Computed values

Sr2Cu7O9 (P42/mmc), element: Sr by HSE06, harmonic, at constant volume => HSE06 harmonic constant-volume heat capacity CV at 298 K 364 J/(mol K)